With MACE-MPA-0 (machine-learned potential), we obtain for Ti4WCu3 (space group No. 123) a cell volume V of 119.9 Å³ and a number of atoms in the cell of 8.
With HSE, we obtain for Y3Pd2Zn (space group No. 123) a cell volume V of 132.3 Å³ and a number of atoms in the cell of 6.